Compound, Symmetry, Case, Functional, Result
KNaMg2P2, "P4mm, #99", -, r²SCAN, mn* parallel to the (001) plane 0.24 m0; electron m* (∥ c) 0.39 m0
CaSb2O4(401) surface, "C2/m, #12", "terminated by Sb (out of CaSb), with O (out of SbO2), O, SbO (out of SbO2), Ca (out of CaSb) and O beneath, from the bulk band edges", r²SCAN+rVV10, E_vac − E_VBM 5.08 eV